compound  symmetry  case  theory  remark  result
Ti₄W  C2/m, #12  -  DFT (PBEsol)  -  lowest q = 0 optical phonon frequency ν_opt (minus sign if imaginary) 105.8 cm⁻¹
CaCdAl8O14  C2  -  DFT (PBEsol)  -  V/N 12.3 Å^3/atom
MnCuCsBr₆  P1, #1  -  r2SCAN+U+rVV10  -  mean Bader basin volume V_Bader of Cs 37.5 Å3; mean Bader basin volume V_Bader of Cu 12.7 Å3; mean Bader basin volume V_Bader of Mn 10.9 Å3; mean Bader basin volume V_Bader of Br 34.6 Å3
RbAgZnS2  C2/c  -  PET-OMat-S (machine-learned potential)  -  lowest q = 0 optical phonon frequency ν_opt (minus sign if imaginary) 29.72 cm⁻¹
KNaWCl6  P-31c  -  r2SCAN+U+rVV10  -  abs(m_spin) on W (SOC) 1.23 Bohr magnetons; net μ_spin (SOC) 1.94 μB per formula unit
Al₃Ca₃SrSi₅  P3m1, #156  pair: Al Si  a learned potential  -  energy cost of the most favorable two-atom site exchange from a machine learning interatomic potential, in cells relaxed by that potential and not by DFT -0.05 eV; E(lowest other ordering) − E(crystal) from an ML potential (ML-relaxed cells without DFT relaxation, smallest cells only unless clearly negative in another) -2 meV per atom
Ta3Pd  Pm-3n  -  DFT (PBEsol)  -  computed band gap 0.00 eV
SnNiTeO₆  P3̄1c, #163  -  r2SCAN+U  -  V/N 11.0 Å^3/atom
orthorhombic CoLa₂O₄  Cmce, #64  -  r2SCAN+U  -  modulus of the cobalt nuclear quadrupole coupling e²Qq/h 107 MHz; Co NQR frequency ν_NQR (highest line) 22.8 MHz
Pd₇Nb₆  R3̄m, #166  -  vdW-DF2  -  density of electronic states g(E) within roughly 0.4 eV on either side of the Fermi level 1.106 states/eV per atom
ordered AgGa₂.₅Al₂.₅  C2/m, #12  -  DFT (r2SCAN)  elastically unstable  C11 108 GPa; C12 67.1 GPa; C13 60.6 GPa; C22 83.6 GPa; C23 60.0 GPa; C33 68.1 GPa
V₂SnBr₆  P1̄, #2  -  r2SCAN+rVV10  -  E_form -1.05 eV atom⁻¹
Rh₂SrB₂N  I4/mmm, #139  -  DFT (r2SCAN)  -  R at λ = 450 nm 46 %; R at λ = 550 nm 44 %; R at λ = 633 nm 48 %; R at λ = 650 nm 50 %
LaPS₄  I4₁/acd, #142  -  r2SCAN+rVV10 shifted to the HSE06 gap  -  energy at which direct absorption first reaches 1 per micrometre 3.58 eV; computed absorption onset energy minus bandgap 0.05 eV; energy at which direct absorption first reaches 10 per micrometre 4.33 eV; direct contribution to the absorption coefficient at 589 nm 0.00 per μm; ideal solar conversion efficiency of a 0.5 micron thick PV cell without phonon-assisted absorption 0.9 %
Li₃GaB₂O₆  P1̄, #2  -  DFT (r2SCAN)  -  shortest B–O bond length 1.34 Å; shortest Ga–O bond length 1.81 Å; shortest Li–O bond length 1.89 Å
GeAsTe₃  P3̄1m, #162  -  r2SCAN+rVV10  -  EFG tensor eigenvalue V_zz for Ge -5.36 ×10²¹ V/m²; asymmetry parameter of the electric field gradient at Ge 0.00; modulus of the germanium nuclear quadrupole coupling e²Qq/h 25.4 MHz; Ge NQR frequency ν_NQR (highest line) 4.23 MHz; EFG tensor eigenvalue V_zz for As 3.45 ×10²¹ V/m²; asymmetry parameter of the electric field gradient at As 0.00